Calculated properties

Fr2PaI6 in Fm-3m, #225 by r²SCAN+rVV10 shifted to the HSE06 gap → n∞ 1.88, high-frequency dielectric constant 3.54, refractive index n (λ = 589 nm) 1.92, V-number 29, photon energy hν at the 1 per micron onset of direct absorption 4.20 eV, computed absorption threshold measured from the band-gap energy 0.99 eV
NaCoHP2O7 in P1, #1 by r²SCAN+U shifted to the HSE06 gap → n∞ 1.63, high-frequency dielectric constant 2.64, refractive index n (λ = 589 nm) 1.64, optical anisotropy Δn in the long-wavelength limit 0.049, birefringence at a wavelength of 589 nm 0.051, V-number 72
ammonium tin tribromide in R3, #146 by r²SCAN+rVV10 shifted to the HSE06 gap → n∞ 2.06, high-frequency dielectric constant 4.22, refractive index n (λ = 589 nm) 2.30, optical anisotropy Δn in the long-wavelength limit 0.070, birefringence at a wavelength of 589 nm 0.121, photon energy hν at the 1 per micron onset of direct absorption 2.33 eV
Fr2AgAlI6 in Fm-3m, #225 by r²SCAN shifted to the HSE06 gap + SOC → n∞ 2.29, high-frequency dielectric constant 5.24, refractive index n (λ = 589 nm) 2.29, photon energy hν at the 1 per micron onset of direct absorption 0.91 eV, computed absorption threshold measured from the band-gap energy 0.36 eV, photon energy hν at the 10 per micron onset of direct absorption 3.79 eV